First-principles data

Task: estimate the HSE06 result for Ba7Cu8PtSi16O48 (space group P1) (remark: the magnetic order is undecided).
Answer: largest local moment 0.76 μB and energy gain of the FM state over the most stable alternative spin configuration -5 meV per magnetic atom

Q: What does r2SCAN+rVV10 give for amorphous Si82B18 oxynitride with 31% N (remark: a learned potential made the glass)?
A: The ⟨Z*⟩ of B is 2.01 e, the ⟨Z*⟩ of N is -1.99 e, the ⟨Z*⟩ of O is -1.72 e and the ⟨Z*⟩ of Si is 3.21 e.

Q: What does r²SCAN give for Mg4Rh2GeSi (space group P-6m2)?
A: The bulk elastic modulus is 98 GPa.

Task: estimate the r²SCAN result for HfSi (space group Cmcm).
Answer: imaginary dielectric function ε<sub>2</sub> (interband only) at 0.5 eV 52, imaginary dielectric function ε<sub>2</sub> (interband only) at 0.75 eV 48, imaginary dielectric function ε<sub>2</sub> (interband only) at 1 eV 38, imaginary dielectric function ε<sub>2</sub> (interband only) at 1.25 eV 30, imaginary dielectric function ε<sub>2</sub> (interband only) at 1.5 eV 24 and imaginary dielectric function ε<sub>2</sub> (interband only) at 2 eV 18

Task: estimate the r2SCAN+rVV10 result for Cu(111) on MoSi2(110) (molybdenum disilicide structure).
Answer: ideal work of separation (W<sub>sep</sub>) 3.23 J/m2, work of adhesion (capped at twice the metal surface energy) 3.23 J/m2, wetting angle 42 deg and vertical distance across the interface 2.06 Å

Q: What does r2SCAN+rVV10 give for the 121Sb Mössbauer spectrum of Sr<sub>6</sub>Sb<sub>2</sub>AsSe (space group P2<sub>1</sub>/c)?
A: The Sb isomer shift δ (vs. InSb) is 1.16 mm/s, the nuclear quadrupole coupling constant of antimony is 3.01 mm/s, the principal EFG component V<sub>zz</sub> at the Sb site is -6.87 ×10²¹ V/m² and the EFG asymmetry parameter η at the Sb site is 0.78.

Q: What does MEAM (force field) give for Pd<sub>4</sub>Mo (space group I4/m) (remark: without LO-TO splitting)?
A: The maximum zone-center phonon frequency (no LO-TO splitting) is 224 cm^-1.

Q: What does r2SCAN+rVV10 give for ZnEuCsS<sub>3</sub> (space group Cmcm)?
A: The heat of formation is -1.6 eV per atom.

Q: What does r2SCAN+rVV10 give for PtMn<sub>3</sub>S<sub>8</sub> (space group R-3m)?
A: The volume per atom is 19 Å^3/atom.

Q: What does r²SCAN give for Cu<sub>4</sub>PdCa<sub>2</sub>As<sub>3</sub> (space group P-4m2)?
A: The density is 6.42 g/cm³.

Q: What does r2SCAN+U give for IrCuF<sub>6</sub> (space group P-1)?
A: The Cu spin moment magnitude (with SOC) is 0.79 μB and the total m<sub>s</sub> (with SOC) is 1.82 μB per formula unit.

Q: What does r²SCAN give for PdCuTeO<sub>6</sub> (space group C2/c) (calculated at 300 K)?
A: The wavenumber below which vibrational modes carry 50% of the heat current is 74 cm^-1 and the wavenumber below which vibrational modes carry 90% of the heat current is 188 cm^-1.

Task: estimate the revPBE+D3, Reuss's bound, as under hydrostatic pressure result for β-GaS (space group P63/mmc).
Answer: bulk elastic modulus 38 GPa
When it is measured, the bulk modulus is 37 GPa.

Task: estimate the r2SCAN+D4 result for CdI2-type TiCl<sub>2</sub>.
Answer: heat of formation -1.9 eV per atom
Experimentally, it has a formation enthalpy of -1.775 eV/atom (298 K).

Q: What does r2SCAN+rVV10 shifted to the HSE06 gap give for AuBr (space group P42/ncm)?
A: The calculated absorption onset relative to the band gap is 0.44 eV, the photon energy hν at the 10 per micron onset of direct absorption is 3.47 eV, the optical absorption coefficient for vertical transitions at a wavelength of 589 nm is 0.00 per μm and the theoretical maximum power conversion efficiency of a 0.5 μm thick solar cell from direct absorption is 5.8 %.

Task: estimate the PBEsol with the coupling to phonons result for Nb<sub>2</sub>HfC<sub>3</sub> (space group P-3m1).
Answer: Sommerfeld constant γ 6.22 mJ/(mol K²)

Q: What does r²SCAN give for CaNiSn4 (space group Cmcm)?
A: The n(Ni 3d) per atom summed over filled states is 8.9, the occupied Ni 3d band center relative to the Fermi level is -2.07 eV, the n(Sn 5s) per atom summed over filled states is 1.6, the occupied Sn 5s band center relative to the Fermi level is -7.21 eV, the n(Sn 5p) per atom summed over filled states is 2.8 and the occupied Sn 5p band center relative to the Fermi level is -3.10 eV.

Task: estimate the r2SCAN shifted to the HSE06 gap result for GaY<sub>3</sub>S<sub>6</sub> (space group Cmc2<sub>1</sub>).
Answer: photon energy hν at the 1 per micron onset of direct absorption 3.34 eV, calculated absorption onset relative to the band gap 0.25 eV, photon energy hν at the 10 per micron onset of direct absorption 3.90 eV, optical absorption coefficient for vertical transitions at a wavelength of 589 nm 0.00 per μm and theoretical maximum power conversion efficiency of a 0.5 μm thick solar cell from direct absorption 2.1 %

Q: What does HSE06 give for GaNi<sub>2</sub>SbO<sub>6</sub> (space group R3)?
A: The maximum absolute local magnetic moment on Ni (atomic-sphere integration) is 1.70 μB.

Q: What does r²SCAN give for BiRh<sub>4</sub>Mg<sub>5</sub> (space group P4/mmm)?
A: The reflectance at 450 nm is 59 %, the reflectance at 550 nm is 65 %, the reflectance at 633 nm is 71 % and the reflectance at 650 nm is 71 %.

Task: estimate the r²SCAN result for 9R Li (space group R-3m).
Answer: real part of the dielectric constant at a wavelength of 633 nm -11 and optical dielectric constant (imaginary part, 633 nm) 1.5

Task: estimate the r²SCAN result for the (11-1) surface of Sr5Si2N6 (space group C2/c) (ending in Sr over N, from the bulk band edges).
Answer: CBM depth below vacuum 0.1 eV

Q: What does r2SCAN+rVV10 give for NdPt<sub>2</sub>(110) (Fd-3m) grown on CeO<sub>2</sub>(110) (Fm-3m)?
A: The d<sub>min</sub> (film–substrate) is 2.23 Å and the interface dipole (ID) is -0.316 eV.

Task: estimate the r2SCAN+rVV10 result for CrV2Te6 (space group C2/m).
Answer: abs(C<sub>Q</sub>) for Cr 4.06 MHz and Cr NQR frequency ν<sub>NQR</sub> (highest line) 2.18 MHz